DFT results

Q: What does r2SCAN, harmonic give for LaAu2Si2 (space group I4/mmm) (element: Au)?
A: The frequency of the lowest-lying optic mode at the Brillouin-zone centre (r²SCAN, imaginary taken as negative) is 56 cm-1, the r2SCAN maximum zone-center phonon frequency without the nonanalytic correction is 406 cm-1, the minimum r2SCAN phonon frequency at cell-doubling zone-boundary points (negative if imaginary) is 49 cm-1, the r2SCAN imaginary soft-mode frequency (most negative value, 0 if none) is 0 cm-1, the maximum phonon wavenumber at the r2SCAN level is 406 cm-1 and the average phonon frequency (r2SCAN) is 156 cm-1.